DFT results

GGA-PBEsol run on Ti₂W₂PtC₃ in P6₃/mmc, #194 finished: magnetic moment = 0.00 μB per formula unit
r²SCAN run on YNiAs in P63/mmc finished: total spin moment = 0.00 μB/formula unit
r²SCAN run on Ba₂Fe₃O₅ in P2/m, #10 finished: total magnetic moment = 0.00 μB per formula unit
r²SCAN+rVV10 run on Y₇BiP₅ in Cmcm, #63 finished: net magnetic moment = 0.00 μB/formula unit
r²SCAN run on Hf₃TiN₄ in R3̄m, #166 finished: total magnetic moment = 0.00 μB per formula unit
HSE run on CaFeO3 in P21/c finished: total magnetization per formula unit = 0.00 μB
revTPSS run on VPtSe4 in P2/m (remark: another spin order may be lower) finished: magnetic moment = 1.27 μB per formula unit
rVV10 run on CdI2-type VI₂ (remark: other calculations of this phase find no net moment) finished: total magnetic moment = 3.0 μB/formula unit
r²SCAN run on LaYCu6S8 in Cm finished: net moment per formula unit = 0.00 μB
r²SCAN run on CaNiSn in Pnma, #62 finished: total magnetic moment = 0.00 μB/formula unit
r²SCAN run on CsRbSc6Hf4N12 in P2/m finished: magnetic moment = 0.00 μB/formula unit
r²SCAN+rVV10 run on K₂AgAsCl₆ in Fm3̄m, #225 finished: magnetic moment per formula unit = 0.00 μB
r²SCAN+rVV10 run on KTlTe₂ in I4/mcm, #140 finished: total magnetization per formula unit = 0.00 μB
r²SCAN run on CoNiBeAl in F-43m finished: magnetic moment per formula unit = 0.00 μB
r²SCANh run on Ag₁₆Cd₈Si₇CS₃₂ in Cm, #8 finished: magnetic moment = 0.00 μB per formula unit
r²SCAN+U run on monoclinic WO3 in P21/c finished: magnetic moment per formula unit = 0.00 μB